r²SCAN predicts that Pd6Ge2Si in P-62m, No. 189 has a colour parameter L* of 79, an a* value of -4, a colour coordinate b* of -1 and a chroma in the CIE L*a*b* colour space of 4.

Boltzmann equation in PET-MAD, on a structure that the potential relaxed and DFT didn't predicts that Zn2CdAs2 in I41/acd, No. 142 (temperature: 300) has a mode-averaged relative phonon linewidth ⟨Γ/ω⟩ (MLFF + BTE, 300 K) of 27.01 %.

r²SCAN gives Pt2CoCr in P4/mmm, No. 123 a Cr-projected mean phonon frequency of 215 cm-1, a Co-projected mean phonon frequency of 189 cm-1 and a Pt-projected mean phonon frequency of 123 cm-1.

r²SCAN predicts that Ga2PdMg2 in C2/m, No. 12 has a Pd 4d PDOS per atom integrated over occupied states of 9.4, an occupied Pd 4d band centre relative to E_F of -3.68 eV, a Ga 4s PDOS per atom integrated over occupied states of 1.4, an occupied Ga 4s band centre relative to E_F of -6.40 eV, a Ga 4p PDOS per atom integrated over occupied states of 2.8 and an occupied Ga 4p band centre relative to E_F of -2.86 eV.

r²SCAN gives AlGe2Si2As(01-13) surface in P3m1, No. 156 (remark: may be polar) a surface energy per unit area of 1.37 J/m^2.

r²SCAN predicts that AlNi2Si2 in P-3m1, No. 164 has an average volume per atom of 12.5 Å³ per atom.

r²SCAN gives Ga2S3 in P21/c, No. 14 a m_e* of 0.86 mₑ.

HSE predicts that EuBrCl in Pnma, No. 62 has a theoretical lowest direct bandgap of 3.27 eV.

r²SCAN predicts that BaEr2Si3O10 in P21/m has a hole eff. mass (b direction) of 5.4 mₑ, an effective mass of holes in a direction inclined at 13° to [10−1] of 8.0 mₑ and a hole effective mass along [101] of 11 mₑ.

MS2 predicts that Au3Ir in Pm-3m, No. 221 (remark: doubtful) has a near-Fermi-level density of states (DOS, window half-width ≈ 0.2 eV) of 0.838 states/eV per atom.

r2SCAN+rVV10 predicts that Pa6BCl15 in Im-3m, No. 229 has a Pa 6d PDOS per atom integrated over occupied states of 2.3, a Pa 5f PDOS per atom integrated over occupied states of 1.7, a Pa 5f-band center vs. VBM (occupied states) of -1.18 eV, a B 2p PDOS per atom integrated over occupied states of 2.2, a B 2p-band center vs. VBM (occupied states) of -1.37 eV and a Cl 3p PDOS per atom integrated over occupied states of 5.2.

r2SCAN+rVV10 with HSE06 band edges predicts that C2/c SrGeO3(10-1) on C2/c Ta2O5(111) has a VBM of SrGeO3 relative to Ta2O5 of -0.597 eV and a CBM of SrGeO3 relative to Ta2O5 of -0.0151 eV.

r2SCAN+rVV10 predicts that AlSiS in R-3m, No. 166 has a D_calc of 2.25 g/cc, an energy relative to competing phases of 24 meV atom⁻¹ and an E_coh of 4.56 eV/atom.

r²SCAN predicts that Sn2In3Ag4 in C2/m, No. 12 has an Ag 4d PDOS per atom integrated over occupied states of 9.8, an occupied Ag 4d band centre relative to E_F of -5.27 eV, an In 5s PDOS per atom integrated over occupied states of 1.4, an occupied In 5s band centre relative to E_F of -5.20 eV, an In 5p PDOS per atom integrated over occupied states of 2.0 and an occupied In 5p band centre relative to E_F of -3.47 eV.

r2SCAN+rVV10 predicts that MnKCsF2Cl4 in I-4m2, No. 119 (remark: doubtful) has a hole effective mass (harmonic mean over directions) of 1.304 mₑ.

r2SCAN with spin–orbit coupling predicts that Al2SiTe in I-42d, No. 122 (remark: The undoped crystal's own electrons and holes change the coefficient by 10 μV/K or more up to 10¹⁸ per cm³ at 900 K, and the second set's often at heavier doping and lower temperature too. Those values hang on the gap, and on giving electrons and holes the same relaxation time. r2SCAN usually makes a gap too narrow. HSE06 gives these bands a gap of 1.45 eV) has an intrinsic carrier concentration at 600 K of 7.3e+14 cm⁻³ and an intrinsic carrier concentration at 900 K of 7e+16 cm⁻³.

r2SCAN with HSE06 band edges predicts that a Br self-interstitial in Ba2BO3Br in P-3m1, No. 164 (remark: further charges may be stable) has an E_ZPL (electron capture, initial charge 0) of 4.04 eV, a d_FC (electron capture, initial charge state 0) of 0.93 eV, an average phonon energy ⟨ħω⟩ for electron trapping at a defect of charge 0 of 70 meV, a classical NMP barrier (e⁻ capture, initial charge state 0) of 2.59 eV, a PL peak position for radiative electron capture by the 0 charge state of 3.10 eV and a full width at half maximum of the emission band at 300 K for electron capture at charge 0 of 0.64 eV.

r2SCAN+rVV10 with HSE06 band edges predicts that the Pt2Si(112)/Li3P(0001) interface (remark: this method failed a lab check: a barrier's change between two metals on one substrate) has an electron injection barrier of 0.15 eV and a hole injection barrier of 1.13 eV.

HSE gives CsCo2PuCl8 in R32 a theoretical bandgap energy of 3.34 eV.

r²SCAN gives PuY2CeO8 in Pmmm, No. 47 an energy above the convex hull of 52 meV atom⁻¹, an E_coh of 6.63 eV/atom, a D_calc of 7.53 g/cc and a spin-orbit-corrected formation energy per atom of -3.489 eV/atom.

PBEsol+DMFT at 600 K with a fixed double counting predicts that MoIr2CrO10 in P1, No. 1 (double counting: fixed, bands: pbesol, kelvin: 600) has a smaller of the magnetic-ion shares of the valence and conduction band edge states in DMFT, taken as 0 when no gap exists or a wide band sets it of 0.00 %.

r2SCAN with HSE06 band edges gives Zn vacancy in clinopyroxene CaZnGe2O6 in C2/c an E_ZPL (electron capture, initial charge -1) of 2.83 eV, a d_FC (electron capture, initial charge state -1) of 1.10 eV, an average phonon energy ⟨ħω⟩ for electron trapping at a defect of charge -1 of 63 meV, a S (Huang–Rhys, lower bound) for e⁻ capture at q = -1 of 17.6, a classical NMP barrier (e⁻ capture, initial charge state -1) of 0.67 eV and a PL peak position for radiative electron capture by the -1 charge state of 1.72 eV.

r2SCAN+D4 gives a neutral vacant In site in Al2GaInP4 in P-4m2, No. 115 (32-atom simulation cell, with respect to the elemental phases) a defect formation enthalpy ΔH_f of 4.68 eV.

r²SCAN predicts that Ga2Ca2Si in C2/m, No. 12 has a formation energy from the elements of -0.55 eV/atom.